| Crystal | Symmetry | Functional | Result |
|---|---|---|---|
| monoclinic Cu2YO4 | C2/c, monoclinic | DFT-r2SCAN | spacing between the uppermost valence band and the next one of like spin 0.86 eV |
| hexagonal NiLa2Ge3 | P6/mmm, hexagonal | DFT-r2SCAN | real dielectric function ε_1(633 nm) 5.8; imaginary part of the relative permittivity at 633 nm 20 |
| orthorhombic InBiSb2Te6 | Imm2, orthorhombic | SG4 | mean atomic volume 31 Å³/atom |
| tetragonal Sr4SbAs | P4/mmm, tetragonal | r2SCAN+rVV10 | Sr 4d PDOS at E_F (states/eV/Sr atom) 0.52; Sb 5s PDOS at E_F (states/eV/Sb atom) 0.026; Sb 5p PDOS at E_F (states/eV/Sb atom) 0.069; As 4s PDOS at E_F (states/eV/As atom) 0.032; As 4p PDOS at E_F (states/eV/As atom) 0.075 |